Calculated properties

Q: What does r2SCANh give for Zn26PtO27 in I4/mmm?
A: The unit cell volume (108 atoms) is 1056 Å³.

Q: What does DFT-r2SCAN give for thorium ruthenium boride (ThRu4B4) in I41/acd, #142?
A: The unit cell volume (72 atoms) is 860.4 Å³ and the volume per atom is 11.95 Å³.

Q: What does r2SCAN+U give for Ni2Mn3Ti(PO4)6 in P1, #1?
A: The unit cell volume (Z = 1) is 423.7 Å³.

Task: estimate the DFT-PBEsol result for silver manganese oxide (AgMnO2) in C2/m, #12 (remark: not the ground state).
Answer: unit cell volume (Z = 2) 97.55 Å³

Task: estimate the MACE-MPA-0 (machine-learned potential) result for barium cadmium gallium oxide (Ba2CdGa2O6) in C2/m, #12.
Answer: unit cell volume 372.2 Å³ and number of atoms in the cell 22

Q: What does DFT-HSE06 give for Cu2ZnSnO4 in C2/m?
A: The unit cell volume is 200.6 Å³ and the number of formula units Z is 2.

Task: estimate the DFT-HSE06 result for Mg6SnS8 in Fm-3m.
Answer: unit cell volume 1134 Å³, number of atoms in the cell 60 and volume per atom 18.90 Å³

Q: What does HSEsol give for sillenite-type Bi12GeO20?
A: The unit cell volume is 1022 Å³, the number of formula units Z is 2 and the volume per atom is 15.49 Å³.